We ran r²SCAN on FeAuZn6 in P4/mmm and found that its total magnetic moment per atom is 0.0 μB/atom.
When YMg2Ti3S8 in R-3m is calculated with r²SCAN, the total magnetic moment per atom is 0.0 μB/atom.
We ran r²SCAN on ZrRu2Au in P4/mmm and found that its total magnetic moment per atom is 0.0 μB/atom.
When Na3CaMgCr3Si8O24 in P2 is calculated with r2SCAN+U, the total magnetic moment per atom is 0.2 μB/atom.
We ran r²SCAN on Bi6MgNb3O18 in P1 and found that its total magnetic moment per atom is 0.0 μB/atom.
When Mn4Fe3CuAs4 in Pm is calculated with r²SCAN, the total magnetic moment per atom is 0.2 μB/atom.
When ErIrSi3 in I4mm (+1.6% [001] uniaxial strain) is calculated with PBEsol+SOC, the total magnetic moment per atom is 0.5 μB/atom.
We ran r²SCAN on CaYZnAl in P4mm and found that its total magnetic moment per atom is 0.0 μB/atom.
When CsZnMnCl5 in C2/c is calculated with r2SCAN+U+rVV10, the total magnetic moment per atom is 0.0 μB/atom.
We ran r²SCAN on PtZn4 in P213 and found that its total magnetic moment per atom is 0.0 μB/atom.
When Ba2RhO4 in I4/mmm is calculated with r²SCAN, the total magnetic moment per atom is 0.2 μB/atom.
When NiAl3SiN5 in P42mc is calculated with r²SCAN, the total magnetic moment per atom is 0.0 μB/atom.
When KFeCr2O7(O2) in P21/m is calculated with r2SCAN+U, the total magnetic moment per atom is 0.4 μB/atom.
We ran HSE on Dy2CuO4 in I4/mmm (remark: doubtful) and found that its total magnetic moment per atom is 1.3 μB/atom.
We ran r²SCAN on EuCu2Sn2 in C2/m and found that its total magnetic moment per atom is 0.0 μB/atom.
When AmCl4 in P-1 is calculated with r2SCAN+rVV10, the total magnetic moment per atom is 1.2 μB/atom.